Task: estimate the DFT-r2SCAN result for RbAcGeO4 [P21/m].
Answer: b-axis hole effective mass 0.95 m_e and m_h* (2° from a) 6.7 m_e

Task: estimate the DFT-r2SCAN result for half-Heusler SnPdTi.
Answer: D_calc 7.72 g/cm^3, energy above the lowest-energy combination of other phases -104 meV atom⁻¹ and cohesion energy 4.65 eV atom⁻¹

Q: What does DFT-r2SCAN give for Al2Mg2CaN4 [Cm]?
A: The maximum thickness-shear electromechanical coupling coefficient k² is 15.2 %, the highest transverse thin-film piezoelectric coefficient e_31,f is 1.89 C/m² and the energy harvesting figure of merit in the optimum orientation is 21.5 GPa.

Task: estimate the DFT-r2SCAN result for ScS [P6_3/mmc] (spin polarization neglected).
Answer: D_calc 3.60 g/cm^3, cohesion energy 5.61 eV atom⁻¹ and total DOS at the Fermi energy 0.394 per eV per atom
In the lab, ScS (NaCl type, Fm-3m) shows a density of 3.66 g/cm³ (298 K).

Task: estimate the r2SCAN+rVV10 result for InY2As [Cmcm].
Answer: absorptive part of the interband relative permittivity at 0.5 eV 17, absorptive part of the interband relative permittivity at 0.75 eV 6.9, absorptive part of the interband relative permittivity at 1 eV 7.4, absorptive part of the interband relative permittivity at 1.25 eV 9.0, absorptive part of the interband relative permittivity at 1.5 eV 9.9 and absorptive part of the interband relative permittivity at 2 eV 13

Task: estimate the DFT-r2SCAN result for Cu2TiSn [P4/mmm].
Answer: ω_p 2.75 eV, Fermi velocity v_F (rms) 3.19 ×10⁵ m/s, bulk resistivity × electron mean free path 27.2 ×10⁻¹⁶ Ω m², smallest principal plasma frequency 2.70 eV, max. plasma freq. 2.84 eV and resistivity × MFP along the best axis 23.1 ×10⁻¹⁶ Ω m²

Q: What does DFT-r2SCAN give for La2FeAl4Ge2 [I4/mmm]?
A: The incompressibility is 77 GPa.

Q: What does DFT-r2SCAN give for Fe3Co5 [R-3m]?
A: The unscreened plasma energy of the conduction electrons is 7.17 eV, the energy of the lowest-lying plasmon is 8.81 eV, the plasmonic quality factor −ε_1/ε_2 at 633 nm is 0.14, the opaque-surface solar absorptance α_sol is 35 %, the daylight transmission at 10 nm thickness is 27 % and the width of the hyperbolic frequency range is 0.00 eV.

Task: estimate the r2SCAN+rVV10 result for MgKAsI6 [P312].
Answer: valence-band separation E_v1 − E_v2 0.01 eV

Task: estimate the r2SCAN+SOC result for electrons as charge carriers in HfZnO3 [R-3c].
Answer: Seebeck coefficient S at T = 300 K and doping concentration 1e+18 cm⁻³ -380 uV/K, Seebeck coefficient S at T = 300 K and doping concentration 1e+19 cm⁻³ -192 uV/K and Seebeck coefficient S at T = 300 K and doping concentration 1e+20 cm⁻³ -59 uV/K

Task: estimate the DFT-HSE06 result for Ir substituting for Rh in a sheet of RhSbS3 (1 in 8) (remark: doubtful: it includes the strain energy of another functional's geometry).
Answer: substitution energy E_sub 0.43 eV

Q: What does r2SCAN+rVV10 shifted to the HSE06 gap give for UTlS3 [Pm-3m]?
A: The direct optical absorption coefficient α at λ = 589 nm is 27 per μm and the ideal solar cell efficiency η (thickness L = 0.5 μm, direct absorption) is 30.0 %.

Q: What does DFT-r2SCAN give for In4ZnAg3Sr2 [P-4m2]?
A: The calculated E_g is 0.00 eV.

Task: estimate the DFT-r2SCAN result for Cu2PdMn [Pmmn].
Answer: mean net atomic charge of Mn from Bader analysis 0.82 e, mean net atomic charge of Pd from Bader analysis -0.66 e and mean net atomic charge of Cu from Bader analysis -0.08 e

Q: What does r2SCAN+rVV10 give for a (10-10) slab of CdS [P6_3mc] (top layer CdS, then Cd2S2)?
A: The perpendicular relaxation of the outermost cadmium atoms away from the slab's central plane is -0.65 angstrom and the perpendicular relaxation of the outermost sulfur atoms away from the slab's central plane is 0.19 angstrom.

Task: estimate the DFT-r2SCAN result for ZrFeSi [Pnma].
Answer: incompressibility 152 GPa

Q: What does DFT-r2SCAN give for In8Au3Sr3 [Immm]?
A: The Au 5d orbital occupancy per atom is 9.7, the mean energy of the filled gold 5d states measured from the Fermi level is -4.93 eV, the In 5s orbital occupancy per atom is 1.2, the mean energy of the filled indium 5s states measured from the Fermi level is -5.80 eV, the In 5p orbital occupancy per atom is 2.4 and the mean energy of the filled indium 5p states measured from the Fermi level is -2.90 eV.

Q: What does DFT-r2SCAN give for In2SiClF5 [I4mm]?
A: The shortest Si–F distance is 1.67 angstrom, the shortest Si–Cl distance is 2.36 angstrom and the shortest In–F distance is 3.04 angstrom.

Task: estimate the DFT-r2SCAN result for Ba2Li5As3 [Cmc2_1].
Answer: convex hull distance ΔE_hull 62 meV atom⁻¹, cohesion energy 3.04 eV atom⁻¹ and D_calc 3.73 g/cm^3

Task: estimate the DFT-r2SCAN result for InSbTe4 [C2/m] (remark: doubtful: it includes the strain energy of another functional's geometry).
Answer: formation enthalpy -0.12 eV atom⁻¹

Task: estimate the DFT-r2SCAN result for AlGa2InSbP3 [Pm].
Answer: mean Ga–neighbor distance (4 nearest neighbors) 2.469 angstrom and mean In–neighbor distance (4 nearest neighbors) 2.603 angstrom

Q: What does DFT-r2SCAN give for the (V_Hf + W_Hf) complex in m-HfO2 (remark: W_Hf–v_Hf can rearrange into a lower defect)?
A: The minimum energy found with respect to the nearest pair for charge -2 and defect–defect distance 4.54 Å is 1.13 eV.

Q: What does DFT-r2SCAN give for the (150) surface of Sr2AuIn5 [Cmcm]?
A: The vacuum work function is 3.71 eV.

Task: estimate the DFT-r2SCAN result for a (001) slab of Zr4BaN6 [P2/m].
Answer: surface energy γ 0.56 J m-2

Task: estimate the DFT-r2SCAN result for Co3FeLaB [P6/mmm].
Answer: mean imaginary part of the interband dielectric function from 800 to 2500 nm 36

Q: What does DFT-r2SCAN give for Ag3MgAs2O8 [P1]?
A: The mean atoms-in-molecules (AIM) basin volume for Ag is 19.9 Å³, the mean atoms-in-molecules (AIM) basin volume for Mg is 5.1 Å³, the mean atoms-in-molecules (AIM) basin volume for As is 7.8 Å³ and the mean atoms-in-molecules (AIM) basin volume for O is 15.6 Å³.

Task: estimate the DFT-r2SCAN result for Mg4YBa3 [P4/mmm].
Answer: K 20.9 GPa

Q: What does rVV10 give for ScHf2N [P6_3/mmc]?
A: The calculated E_g is 0.00 eV.

Task: estimate the r2SCAN shifted to the HSE06 gap result for Sc2SrO4 [Fd-3m].
Answer: static refractive index n(0) 1.89, electronic part of the relative permittivity (ε_el) 3.58, n(589 nm) 1.93, V_d 39, direct absorption onset at α = 1 μm⁻¹ 5.80 eV and calculated absorption edge offset above E_g 0.49 eV

Task: estimate the DFT-r2SCAN result for Pt3Ag2O8 [C2/m].
Answer: mean net atomic charge of Ag from Bader analysis 0.91 e, mean net atomic charge of Pt from Bader analysis 1.66 e and mean net atomic charge of O from Bader analysis -0.85 e

Q: What does r2SCAN+rVV10 give for AlSb2S4Cl [C2/m]?
A: The mean atoms-in-molecules (AIM) basin volume for Al is 4.8 Å³, the mean atoms-in-molecules (AIM) basin volume for Sb is 22.0 Å³, the mean atoms-in-molecules (AIM) basin volume for S is 25.4 Å³ and the mean atoms-in-molecules (AIM) basin volume for Cl is 30.0 Å³.

Task: estimate the r2SCAN+SOC result for electrons as charge carriers in MoW3Se6S2 [P3m1] (remark: The undoped crystal's own electrons and holes change the coefficient by 10 μV/K or more up to 10¹⁸ per cm³ at 600 K and up to 10¹⁹ at 900 K, and the second set's often at heavier doping and lower temperature too. Those values hang on the gap, and on giving electrons and holes the same relaxation time. r2SCAN usually makes a gap too narrow. HSE06 gives these bands a gap of 0.78 eV).
Answer: Seebeck coefficient S at T = 300 K and doping concentration 1e+18 cm⁻³ -442 uV/K, Seebeck coefficient S at T = 300 K and doping concentration 1e+19 cm⁻³ -244 uV/K and Seebeck coefficient S at T = 300 K and doping concentration 1e+20 cm⁻³ -65 uV/K